Q: What does HSE06 hybrid DFT give for SnPb4S3Se2 (Imm2, #44)?
A: The unit cell volume is 546.4 Å³ and the number of formula units Z is 2.

Task: estimate the r2SCAN meta-GGA result for Mg3In (P63/mmc).
Answer: unit-cell volume 177.8 Å³, number of formula units Z 2 and volume per atom 22.23 Å³

Task: estimate the DFT (PBEsol) result for NbMoN2 (P-31m).
Answer: unit cell volume 122.3 Å³ and number of formula units Z 3

Task: estimate the DFT (PBEsol) result for Au3Ag4In5 (Cm).
Answer: unit cell volume (24 atoms) 471.7 Å³ and volume per atom 19.65 Å³

Task: estimate the PET-MAD-S 1.6 (machine-learned potential) result for CuCaAs (I41md, #109).
Answer: unit cell volume (Z = 4) 242.4 Å³

Q: What does r2SCAN meta-GGA give for NaCl-type NaBr?
A: The volume of the unit cell (8 atoms) is 207.7 Å³.

Task: estimate the PW91 result for CdCaAsCl (P-6m2, #187).
Answer: cell volume V (Z = 1) 117.4 Å³ and volume per atom 29.35 Å³

Q: What does r2SCAN meta-GGA give for Cd2SeTe (R3m, #160)?
A: The unit cell volume (hexagonal axes) is 384.1 Å³ and the number of formula units Z is 3.

Q: What does WC give for WMoLa2N6 (Pm, #6)?
A: The cell volume is 128.8 Å³ and the number of formula units Z is 1.

Task: estimate the r2SCAN meta-GGA result for Co10Cu2MoW3 (P4/mmm, #123).
Answer: volume of the unit cell (16 atoms) 186.0 Å³ and volume per atom 11.63 Å³

Q: What does r²SCAN+rVV10 give for ZnCuCl3 (C2/m, #12)?
A: The cell volume (20 atoms) is 446.6 Å³.

Q: What does PET-OMAD-S (machine-learned potential) give for BiSrNO2 (I4/mcm, #140)?
A: The volume of the unit cell is 295.9 Å³, the number of formula units Z is 4 and the volume per atom is 14.80 Å³.